Calculated properties

## Ca₃SbAs (Pmmn)
r2SCAN+rVV10 results
cell volume per atom: 29.6 Å³ per atom

## Ca2Si5N8 (Cc), holes
HSE06+SOC results
Seebeck coefficient at 300 K and a carrier concentration of 1e+18 cm⁻³: 693 μV K⁻¹
Seebeck coefficient at 300 K and a carrier concentration of 1e+19 cm⁻³: 495 μV K⁻¹
Seebeck coefficient at 300 K and a carrier concentration of 1e+20 cm⁻³: 297 μV K⁻¹
Seebeck coefficient at 300 K and a carrier concentration of 1e+21 cm⁻³: 108 μV K⁻¹

## CaCo2Ga3 (Cmcm), (110) surface, ending in Ga over Ca
DFT-r2SCAN results
azimuthally averaged tensile surface stress: 0.3 N/m

## TaHf₃C₂N₂ (Cmmm)
DFT-PBEsol results
cell volume per atom: 11.5 Å³ per atom

## Ni₃MnGe₂ (P6₃/mmc)
DFT-r2SCAN results
plasma energy ħω_p: 4.43 eV
root mean square (RMS) electron velocity on the Fermi surface: 3.96 ×10⁵ m/s
ρ·λ: 11.2 ×10⁻¹⁶ Ω m²
min. plasma freq.: 2.71 eV
maximum plasma frequency: 5.07 eV
figure of merit ρλ along the optimal transport axis: 9.13 ×10⁻¹⁶ Ω m²

## Mg2Al2Te2Se3 (P-3m1), electrons
HSE06+SOC results
Seebeck coefficient at 600 K and a carrier concentration of 1e+18 cm⁻³: -598 μV K⁻¹
Seebeck coefficient at 600 K and a carrier concentration of 1e+19 cm⁻³: -401 μV K⁻¹
Seebeck coefficient at 600 K and a carrier concentration of 1e+20 cm⁻³: -213 μV K⁻¹
Seebeck coefficient at 600 K and a carrier concentration of 1e+21 cm⁻³: -68 μV K⁻¹

## PtCu₂O₅ (C2/c)
DFT-HSE06 results
calculated energy band gap: 0.94 eV

## CuAg₃Na₃F₈ (C2/m)
r2SCAN+U results
Cu local moment: 0.80 Bohr magnetons

## GaPt₂Mg (P6₃/mmc), V_{Ga}⁰, supercell size: 32 atoms
r2SCAN+SOC results
average DOS within approximately ±0.4 eV of the Fermi level: 0.399 states/eV per atom

## La₂Ba₂Sb₂O (I4/mmm)
r2SCAN+rVV10 results
magnitude of the La quadrupole coupling constant: 82.8 MHz
position of the highest-frequency peak in the lanthanum NQR spectrum: 17.7 MHz
electric field gradient V_zz at Sb: -0.06 ×10²¹ V/m²
η of the EFG at Sb: 0.00
magnitude of the Sb quadrupole coupling constant: 0.726 MHz
position of the highest-frequency peak in the antimony NQR spectrum: 0.218 MHz

## Sc₃PTe₂ (C2/c)
DFT-r2SCAN results
CIELAB lightness L*: 59
CIELAB red-green coordinate a*: -2
CIELAB b* (+ yellow, − blue): -7
metric chroma C*_ab: 8

## Pb₂SrTe₃ (P-3m1)
PET-MAD-S 1.6 (machine-learned potential) results
K_0: 38 GPa